DFT (r2SCAN) gives Rh₆Y₅La in Immm, #71 a λ_dip (reflectance) of 510 nm and a R_min at the reflectivity dip of 36 %.
DFT (r2SCAN) predicts that Zn₂Au₂Ca₃P₄ in P3̄m1, #164 has an interband contribution to ε_2 at 0.5 eV of 13, an interband contribution to ε_2 at 0.75 eV of 5.0, an interband contribution to ε_2 at 1 eV of 3.6, an interband contribution to ε_2 at 1.25 eV of 3.1, an interband contribution to ε_2 at 1.5 eV of 2.7 and an interband contribution to ε_2 at 2 eV of 4.4.
DFT (PBEsol) gives Ga₄Pd₂Sc in R3̄m, #166 a density of states N(E) averaged over approximately E_F ± 0.2 eV of 0.332 states/eV per atom, an isotropic shear modulus μ (Hill approximation) of 34.72 GPa, a modulus of elasticity (Hill average) of 94.66 GPa, a c11 of 182.0 GPa, a c12 of 99.66 GPa and a c13 of 76.29 GPa.
DFT (r2SCAN) predicts that Ca2Zn2Ge3 in Cmcm has an absorption cross section per particle volume (C_abs/V) for a small sphere immersed in water, 400 to 700 nm of 11 μm²/μm³ and an absorption cross section per particle volume (C_abs/V) for a small sphere immersed in water, 700 to 1350 nm of 5.4 μm²/μm³.
r2SCAN+rVV10 predicts that In2GeS in I-42d has a mean atomic volume of 27.4 A^3/atom.
r2SCAN+rVV10 gives ZnCu₂GeTe₃S (001) in Cm, #8 (outermost layer half a layer of Cu, subsurface 2 Te and, on the other side, outermost layer half a layer of Cu, subsurface Te) a surface energy γ̄ (mean of top and bottom surfaces) of 0.54 J m⁻² and a mean tensile surface stress averaged over in-plane directions of -0.1 N/m.
DFT (r2SCAN) gives ordered WMo₂Al₀.₅Ga₀.₅ in P1, #1 an E_f of -0.16 eV/atom.
DFT (r2SCAN) gives the (001) surface of MnAu in P4/mmm (ending in half a plane of Au over Mn) a surface energy per unit area of 1.49 J m⁻².